PET-OMAD-S (machine-learned potential) gives AgLi5Te3 (space group P-62m, no. 189) a cell volume V (Z = 1) of 219.1 Å³.
MACE-MPA-0 (machine-learned potential) gives Bi3Ca8PO2 (space group Amm2, no. 38) a volume of the conventional unit cell (Z = 2) of 735.2 Å³ and a volume per atom of 26.26 Å³.
PBEsol gives YAg2In (space group Fm-3m) a unit cell volume (Z = 4) of 325.3 Å³ and a volume per atom of 20.33 Å³.
PBE+U predicts that VPdSr3O6 (space group R-3c, no. 167) has a unit cell volume (hexagonal axes, Z = 6) of 925.3 Å³ and a volume per atom of 14.02 Å³.
PBEsol predicts that Sn2Zn2SiO8 (space group C2/m, no. 12) has a volume of the conventional unit cell of 322.5 Å³, a number of formula units Z of 2 and a volume per atom of 12.40 Å³.
PBEsol gives CsCl-type SiRu (space group Pm-3m, no. 221) a unit cell volume of 24.75 Å³ and a number of atoms in the cell of 2.
rVV10 predicts that Ga2NBr (space group P-6m2) has a cell volume of 174.8 Å³, a number of formula units Z of 2 and a volume per atom of 21.85 Å³.
r2SCAN gives ZnHgF4 (space group Cmc2_1, no. 36) a unit cell volume of 320.6 Å³, a number of formula units Z of 4 and a volume per atom of 13.36 Å³.
MACE-MPA-0 (machine-learned potential) predicts that LiNbO3-type TaLiO3 has a unit-cell volume (hexagonal axes, Z = 6) of 326.0 Å³ and a volume per atom of 10.87 Å³.
PBEsol predicts that ScYSb (space group P4/nmm, no. 129) has a volume of the conventional unit cell of 148.7 Å³ and a number of atoms in the cell of 6.
r2SCAN+U gives V2O9P2 (space group Pbcn, no. 60) a cell volume V (52 atoms) of 595.4 Å³.
PET-OMat-S (machine-learned potential) predicts that Li4NiHg2Sn (space group R3m) has a unit cell volume (hexagonal axes, Z = 3) of 403.8 Å³.